Simulation summary

According to r²SCAN+rVV10, the rubidium gold bromide RbAuBr$_{5}$ [C2/c] has a hull distance of 88 meV atom⁻¹, a cohesive energy (E$_{coh}$) of 2.37 eV atom⁻¹, a density of states at the Fermi energy of 0.17 per eV per atom, a γ$_{band}$ of 2.73 mJ/(mol K²), a ρ of 4.98 g/cm3 and a formation energy with SOC of -0.653 eV atom⁻¹.
At the DFT (r2SCAN) level, the Sr-Ag-In compound Sr$_{6}$Ag$_{2}$In [Immm] shows a hull distance of 27 meV atom⁻¹, a cohesive energy (E$_{coh}$) of 2.36 eV atom⁻¹, a density of states at the Fermi energy of 0.69 per eV per atom, a γ$_{band}$ of 14.58 mJ/(mol K²) and a ρ of 4.11 g/cm3.
According to DFT (r2SCAN), Hf2ZnAs [P21/m] has a hull distance of 62 meV atom⁻¹, a cohesive energy (E$_{coh}$) of 4.95 eV atom⁻¹, a density of states at the Fermi energy of 0.43 per eV per atom, a γ$_{band}$ of 4.08 mJ/(mol K²), a ρ of 11.57 g/cm3 and a formation energy with SOC of -0.684 eV atom⁻¹.
According to DFT (r2SCAN), the Sr-Au-Al compound Sr$_{3}$Au$_{4}$Al$_{4}$ [I$\bar{4}$3m] has a hull distance of 2 meV atom⁻¹, a cohesive energy (E$_{coh}$) of 3.73 eV atom⁻¹, a density of states at the Fermi energy of 0.76 per eV per atom, a γ$_{band}$ of 19.6 mJ/(mol K²), a ρ of 7.46 g/cm3 and a formation energy with SOC of -0.716 eV atom⁻¹.
According to DFT (r2SCAN), RhPt12Sn3 [P4/mmm] has a hull distance of 35 meV atom⁻¹, a cohesive energy (E$_{coh}$) of 5.48 eV atom⁻¹, a density of states at the Fermi energy of 0.74 per eV per atom, a γ$_{band}$ of 27.7 mJ/(mol K²), a ρ of 18.15 g/cm3 and a formation energy with SOC of -0.237 eV atom⁻¹.
According to DFT (r2SCAN), CaY(BO$_{3}$)$_{2}$ [R$\bar{3}$] has a hull distance of 128 meV atom⁻¹, a cohesive energy (E$_{coh}$) of 6.50 eV atom⁻¹, a density of states at the Fermi energy of 0.49 per eV per atom, a γ$_{band}$ of 11.4 mJ/(mol K²) and a ρ of 3.33 g/cm3.
According to r²SCAN+rVV10, the palladium germanide PdGe$_{4}$ [P4/nbm] has a hull distance of 253 meV atom⁻¹, a cohesive energy (E$_{coh}$) of 4.06 eV atom⁻¹, a density of states at the Fermi energy of 0.40 per eV per atom, a γ$_{band}$ of 4.70 mJ/(mol K²) and a ρ of 7.31 g/cm3.
According to DFT (r2SCAN), BaHf2CuAs4 [Cmcm] has a hull distance of 4 meV atom⁻¹, a cohesive energy (E$_{coh}$) of 4.72 eV atom⁻¹, a density of states at the Fermi energy of 0.31 per eV per atom, a γ$_{band}$ of 5.76 mJ/(mol K²), a ρ of 7.80 g/cm3 and a formation energy with SOC of -0.956 eV atom⁻¹.
At the DFT (r2SCAN) level, the Pt-Ag-In compound Pt$_{2}$AgIn$_{2}$ [P4/mbm] shows a hull distance of 79 meV atom⁻¹, a cohesive energy (E$_{coh}$) of 4.23 eV atom⁻¹, a density of states at the Fermi energy of 0.30 per eV per atom, a γ$_{band}$ of 3.60 mJ/(mol K²), a ρ of 13.04 g/cm3 and a formation energy with SOC of -0.387 eV atom⁻¹.
According to DFT (r2SCAN), the scandium nickel boride Sc$_{2}$Ni$_{6}$B [Fm$\bar{3}$m] has a hull distance of 0.0 meV atom⁻¹, a cohesive energy (E$_{coh}$) of 5.17 eV atom⁻¹, a density of states at the Fermi energy of 0.53 per eV per atom, a γ$_{band}$ of 11.25 mJ/(mol K²) and a ρ of 7.10 g/cm3.
According to DFT (r2SCAN), the Ti-Ru-Ga compound Ti$_{3}$Ru$_{4}$Ga [R$\bar{3}$m] has a hull distance of 0.0 meV atom⁻¹, a cohesive energy (E$_{coh}$) of 6.04 eV atom⁻¹, a density of states at the Fermi energy of 0.56 per eV per atom, a γ$_{band}$ of 10.56 mJ/(mol K²) and a ρ of 9.07 g/cm3.
According to DFT (r2SCAN), Zr$_{4}$C$_{2}$S [R$\bar{3}$m] has a hull distance of 42 meV atom⁻¹, a cohesive energy (E$_{coh}$) of 7.01 eV atom⁻¹, a density of states at the Fermi energy of 0.37 per eV per atom, a γ$_{band}$ of 6.02 mJ/(mol K²) and a ρ of 6.10 g/cm3.
At the DFT (r2SCAN) level, the bismuth iridium oxide Bi$_{5}$Ir$_{2}$O$_{12}$ [C2/m] shows a hull distance of 47 meV atom⁻¹, a cohesive energy (E$_{coh}$) of 4.27 eV atom⁻¹, a density of states at the Fermi energy of 0.24 per eV per atom, a γ$_{band}$ of 10.6 mJ/(mol K²), a ρ of 9.79 g/cm3 and a formation energy with SOC of -1.010 eV atom⁻¹.
According to DFT (r2SCAN), the Mg-V-Cu-Al compound MgVCu$_{4}$Al$_{2}$ [P4/mmm] has a hull distance of 85 meV atom⁻¹, a cohesive energy (E$_{coh}$) of 3.80 eV atom⁻¹, a density of states at the Fermi energy of 0.30 per eV per atom, a γ$_{band}$ of 5.60 mJ/(mol K²) and a ρ of 5.96 g/cm3.
At the DFT (r2SCAN) level, the Ti-Zn-Ga compound Ti$_{2}$ZnGa [P4/mmm] shows a hull distance of 11 meV atom⁻¹, a cohesive energy (E$_{coh}$) of 3.84 eV atom⁻¹, a density of states at the Fermi energy of 0.29 per eV per atom, a γ$_{band}$ of 2.72 mJ/(mol K²) and a ρ of 6.17 g/cm3.
According to DFT (r2SCAN), ordered YGa$_{1.5}$Al$_{0.5}$ [Fmmm] has a hull distance of 14 meV atom⁻¹, a cohesive energy (E$_{coh}$) of 4.10 eV atom⁻¹, a density of states at the Fermi energy of 0.39 per eV per atom, a γ$_{band}$ of 2.76 mJ/(mol K²) and a ρ of 5.42 g/cm3.
According to DFT (r2SCAN), the Cr-Rh compound Cr$_{2}$Rh$_{5}$ [C2/c] has a hull distance of 46 meV atom⁻¹, a cohesive energy (E$_{coh}$) of 4.99 eV atom⁻¹, a density of states at the Fermi energy of 1.08 per eV per atom, a γ$_{band}$ of 17.78 mJ/(mol K²) and a ρ of 10.83 g/cm3.
At the DFT (r2SCAN) level, Mg2Pd2Pt4P [I4/mmm] shows a hull distance of 44 meV atom⁻¹, a cohesive energy (E$_{coh}$) of 4.84 eV atom⁻¹, a density of states at the Fermi energy of 0.42 per eV per atom, a γ$_{band}$ of 8.82 mJ/(mol K²), a ρ of 12.3 g/cm3 and a formation energy with SOC of -0.616 eV atom⁻¹.
According to DFT (r2SCAN), the zirconium iridium phosphide ZrIr$_{5}$P [P4/mmm] has a hull distance of 1 meV atom⁻¹, a cohesive energy (E$_{coh}$) of 7.05 eV atom⁻¹, a density of states at the Fermi energy of 0.42 per eV per atom, a γ$_{band}$ of 6.93 mJ/(mol K²), a ρ of 17.11 g/cm3 and a formation energy with SOC of -0.638 eV atom⁻¹.
According to DFT (r2SCAN), the molybdenum iridium silicide MoIrSi [Pnma] has a hull distance of 0.0 meV atom⁻¹, a cohesive energy (E$_{coh}$) of 6.37 eV atom⁻¹, a density of states at the Fermi energy of 0.27 per eV per atom, a γ$_{band}$ of 1.89 mJ/(mol K²), a ρ of 12.35 g/cm3 and a formation energy with SOC of -0.556 eV atom⁻¹.
According to r²SCAN+rVV10, TiTe2 [P63mc] has a hull distance of 7 meV atom⁻¹, a cohesive energy (E$_{coh}$) of 4.13 eV atom⁻¹, a density of states at the Fermi energy of 0.45 per eV per atom, a γ$_{band}$ of 3.18 mJ/(mol K²), a ρ of 6.03 g/cm3 and a formation energy with SOC of -0.821 eV atom⁻¹. Experimentally, TiTe2 (CdI2 type, P-3m1) has a density of 6.26 g/cm³ (X-ray diffraction). Experimentally, TiTe2 (P-3m1) has a cohesive energy of 3.84 eV per atom (heats of formation) and a formation enthalpy of -50.9 kcal/mol, or -0.736 eV/atom.
At the DFT (r2SCAN) level, the lanthanum magnesium silicide LaMgSi$_{2}$ [I4$_{1}$/amd] shows a hull distance of 0.0 meV atom⁻¹, a cohesive energy (E$_{coh}$) of 4.37 eV atom⁻¹, a density of states at the Fermi energy of 0.22 per eV per atom, a γ$_{band}$ of 2.04 mJ/(mol K²) and a ρ of 4.21 g/cm3.
At the DFT (r2SCAN) level, Ca$_{2}$SnSbO$_{6}$ [P2$_{1}$/m] shows a hull distance of 112 meV atom⁻¹, a cohesive energy (E$_{coh}$) of 5.01 eV atom⁻¹, a density of states at the Fermi energy of 0.09 per eV per atom, a γ$_{band}$ of 2.2 mJ/(mol K²), a ρ of 5.39 g/cm3 and a formation energy with SOC of -2.303 eV atom⁻¹.
At the DFT (r2SCAN) level, the yttrium magnesium rhodium silicide YMgRhSi$_{2}$ [C2/m] shows a hull distance of 107 meV atom⁻¹, a cohesive energy (E$_{coh}$) of 4.86 eV atom⁻¹, a density of states at the Fermi energy of 0.41 per eV per atom, a γ$_{band}$ of 4.90 mJ/(mol K²) and a ρ of 4.91 g/cm3.
At the DFT (r2SCAN) level, the Ag-In-Ga compound AgIn$_{2}$Ga$_{2}$ [Ibam] shows a hull distance of 86 meV atom⁻¹, a cohesive energy (E$_{coh}$) of 2.62 eV atom⁻¹, a density of states at the Fermi energy of 0.34 per eV per atom, a γ$_{band}$ of 3.95 mJ/(mol K²) and a ρ of 7.17 g/cm3.
At the DFT (r2SCAN) level, the Mg-Ir-Pt compound Mg$_{3}$IrPt$_{2}$ [P4/mmm] shows a hull distance of 28 meV atom⁻¹, a cohesive energy (E$_{coh}$) of 4.65 eV atom⁻¹, a density of states at the Fermi energy of 0.28 per eV per atom, a γ$_{band}$ of 4.02 mJ/(mol K²), a ρ of 11.99 g/cm3 and a formation energy with SOC of -0.679 eV atom⁻¹.
According to DFT (r2SCAN), HfZn3 [P63/mmc] has a hull distance of 8 meV atom⁻¹, a cohesive energy (E$_{coh}$) of 2.93 eV atom⁻¹, a density of states at the Fermi energy of 0.45 per eV per atom, a γ$_{band}$ of 4.20 mJ/(mol K²), a ρ of 9.94 g/cm3 and a formation energy with SOC of -0.232 eV atom⁻¹.
According to DFT (r2SCAN), BaPt3GeSi [Cmcm] has a hull distance of 78 meV atom⁻¹, a cohesive energy (E$_{coh}$) of 5.42 eV atom⁻¹, a density of states at the Fermi energy of 0.38 per eV per atom, a γ$_{band}$ of 5.34 mJ/(mol K²), a ρ of 10.23 g/cm3 and a formation energy with SOC of -0.773 eV atom⁻¹.
According to DFT (r2SCAN), the Ag-Au-Bi compound Ag$_{4}$AuBi [Pmma] has a hull distance of 99 meV atom⁻¹, a cohesive energy (E$_{coh}$) of 2.81 eV atom⁻¹, a density of states at the Fermi energy of 0.25 per eV per atom, a γ$_{band}$ of 3.48 mJ/(mol K²), a ρ of 11.4 g/cm3 and a formation energy with SOC of 0.073 eV atom⁻¹.
According to DFT (r2SCAN), La2Pt3Zn4In [P-4m2] has a hull distance of 64 meV atom⁻¹, a cohesive energy (E$_{coh}$) of 4.10 eV atom⁻¹, a density of states at the Fermi energy of 0.55 per eV per atom, a γ$_{band}$ of 13.1 mJ/(mol K²), a ρ of 10.32 g/cm3 and a formation energy with SOC of -0.768 eV atom⁻¹.
At the r²SCAN+rVV10 level, the Sn-Bi compound SnBi [Imm2] shows a hull distance of 93 meV atom⁻¹, a cohesive energy (E$_{coh}$) of 2.91 eV atom⁻¹, a density of states at the Fermi energy of 0.53 per eV per atom, a γ$_{band}$ of 2.52 mJ/(mol K²), a ρ of 8.96 g/cm3 and a formation energy with SOC of 0.106 eV atom⁻¹.
At the DFT (r2SCAN) level, Sr$_{5}$Ge$_{3}$F [I4/mcm] shows a hull distance of 2 meV atom⁻¹, a cohesive energy (E$_{coh}$) of 3.66 eV atom⁻¹, a density of states at the Fermi energy of 0.44 per eV per atom, a γ$_{band}$ of 9.36 mJ/(mol K²) and a ρ of 4.32 g/cm3.